Computed values

Sr2Y2Sn2S [I4/mmm] / r2SCAN meta-GGA / bulk modulus 47 GPa
BaNi₂Si [Pmmn, #59] / MACE-MPA-0 (machine-learned potential) / bulk modulus 64 GPa
Ru5ZnSi4 [P4/mmm] / r2SCAN meta-GGA / bulk modulus 246 GPa
Y₆SnAs₂Te₃ [C2/m, #12] / r²SCAN+rVV10 / bulk modulus 69 GPa
NaZn13 [Fm-3c] / r2SCAN meta-GGA / bulk modulus 80 GPa
Ta₂Nb₅Sn [I4/mmm, #139] / r2SCAN meta-GGA / bulk modulus 175 GPa
Ca₂LaBiO₆ [R3̄, #148] / DFT (PBEsol) / bulk modulus 112 GPa
ZnSb2O6 [P42/mnm] / r2SCAN meta-GGA / bulk modulus 197 GPa
AlRhF6 [R-3] / r2SCAN meta-GGA / bulk modulus 55 GPa
Mg₂NiGe [P2₁/m, #11] / r2SCAN meta-GGA / bulk modulus 74 GPa
V₂Cu₃Sb₄ [P6₃/mmc, #194] / r2SCAN meta-GGA / bulk modulus 98 GPa
Ac₂MgHfS₆ [P2₁/c, #14] / r²SCAN+rVV10 / bulk modulus 77 GPa
Gd₂GeO₅ [Pnma, #62] / r2SCAN meta-GGA / bulk modulus 146 GPa
Li₃MgB₆C₆ [P3̄1m, #162] / r2SCAN meta-GGA / bulk modulus 150 GPa
langasite-type Ba₃Fe₃TaSi₂O₁₄ / r²SCAN+U / bulk modulus 93 GPa
Cs₅CuO₂Te [P4/mmm, #123] / PET-OMat-S (machine-learned potential) / bulk modulus 17 GPa
Nb4AuGeC2 [P-6m2] / r2SCAN meta-GGA / bulk modulus 198 GPa
MgCoTi(PO4)3 [R3c] / r²SCAN+U / bulk modulus 138 GPa
RbCdBiCl₆ [P312, #149] / PET-OMAD-S (machine-learned potential) / bulk modulus 13 GPa
MoMnIr₆ [P6̄m2, #187] / r2SCAN meta-GGA / bulk modulus 325 GPa
Na₃AlP₂ [Ibam, #72] / r²SCAN+rVV10 / bulk modulus 30 GPa
YPt₂Si [Pnma, #62] / r2SCAN meta-GGA / bulk modulus 157 GPa
CaAu₂Zn₂Ga [P3̄m1, #164] / r2SCAN meta-GGA / bulk modulus 71 GPa
NbVO₄ [I4₁md, #109] / r²SCAN+U / bulk modulus 221 GPa
LiSr₂AuO₄ [P4/mmm, #123] / SG4 / bulk modulus 95 GPa
CuNb₂Sb₃ [P4̄m2, #115] / HSE12 / bulk modulus 137 GPa
TmPdAs [Pnma, #62] / r2SCAN meta-GGA / bulk modulus 121 GPa
MgMnN₂ [R3̄m, #166] / r2SCAN meta-GGA / bulk modulus 218 GPa
Cu₅Ge [P6̄2m, #189] / r2SCAN meta-GGA / bulk modulus 152 GPa
BaCa3Pd [Pm-3m] / PET-OMAD-S (machine-learned potential) / bulk modulus 26 GPa
Sc₂Ni₂₀ZnB₆ [Fm3̄m, #225] / r2SCAN meta-GGA / bulk modulus 227 GPa
Cu₂ZnSiTe₂S₂ [Fmm2, #42] / r²SCAN+rVV10 / bulk modulus 70 GPa